hybrid DFT (HSE06) run on Sr3BN3 (P63/m) finished: magnetic moment per atom = 0.00 Bohr magnetons per atom